Simulation summary

Within PBEsol, Fe3PdPt3 (space group R3) is found to have a cell volume (hexagonal axes) of 287.2 Å³, a number of formula units Z of 3 and a volume per atom of 13.67 Å³. Rh2PtGa (space group P4/mmm) was studied in r2SCAN+SOC, where its cell volume (Z = 1) equals 56.67 Å³. Nb3C2 (space group C2/m) was studied in PET-MAD-S 1.6 (machine-learned potential), where its cell volume (Z = 4) equals 264.5 Å³ and its volume per atom equals 13.22 Å³. Within PBEsol, CuAl7 (space group P4/mmm) is found to have a cell volume (Z = 1) of 123.2 Å³ and a volume per atom of 15.40 Å³. Within MACE-MPA-0 (machine-learned potential), Sn2NiPd3Sb6 (space group R-3) is found to have a cell volume (hexagonal axes, 36 atoms) of 827.6 Å³. C22H25Br2NO2S2Ge (space group P-1) was studied in rVV10, where its cell volume equals 1196 Å³, its number of formula units Z equals 2 and its volume per atom equals 10.88 Å³. MoCr2InB4 (space group Pmmm) was studied in r2SCAN+rVV10, where its cell volume equals 79.33 Å³ and its number of atoms in the cell equals 8. Within PET-OMat-S (machine-learned potential), Ga6PN5 (space group P31m) is found to have a cell volume of 156.4 Å³ and a number of atoms in the cell of 12.